LiMn2(P2O7)2 in P1
functional: r2SCAN+U
magnetization: 0.33 T

monoclinic RbTl2CrCl6 in P21/c, monoclinic
functional: r2SCAN+U+rVV10
magnetization: 0.12 T

tetragonal La5Mg4Ga4 in I4/m, tetragonal
functional: r2SCAN
magnetization: 0.076 T
spin polarization ratio at the Fermi level: 31 %

trigonal RbAgScBr6 in P312, trigonal
functional: r2SCAN+rVV10
magnetization: 0.038 T
spin polarization ratio at the Fermi level: -100 %

trigonal NaCaFeF6 in P321, trigonal
functional: r2SCAN+U
magnetization: 0.47 T

monoclinic Ba2EuNbO6 in C2/c, monoclinic
functional: r2SCAN
magnetization: 0.45 T

Ba8P5 in C2/m
functional: r2SCAN+rVV10
magnetization: 0.020 T
spin polarization ratio at the Fermi level: 85 %

monoclinic ZrMnAu6 in C2/m, monoclinic
functional: r2SCAN
magnetization: 0.37 T
spin polarization ratio at the Fermi level: -7 %

Ti6Co5Ir in Immm
functional: r2SCAN
magnetization: 0.38 T
spin polarization ratio at the Fermi level: 68 %

monoclinic BaMn2FeSi2O9 in C2, monoclinic
functional: r2SCAN+U
magnetization: 0.25 T

trigonal KLiMnBr6 in P312, trigonal
functional: r2SCAN+U+rVV10
magnetization: 0.13 T

cubic NpPu3S4 in Pm-3m, cubic
functional: r2SCAN
magnetization: 1.35 T
spin polarization ratio at the Fermi level: 59 %

quadruple perovskite CaCu3Mn4O12 in Im-3
functional: r2SCAN+U
magnetization: 0.56 T

C45H27EuO6 in P1
functional: r2SCAN+rVV10
magnetization: 0.087 T
spin polarization ratio at the Fermi level: 64 %

hexagonal Zr2CrAl3 in P63/mmc, hexagonal
functional: r2SCAN
magnetization: 0.26 T
spin polarization ratio at the Fermi level: 17 %

rhombohedral TlNiP3O9 in R3, rhombohedral
functional: r2SCAN+U
magnetization: 0.11 T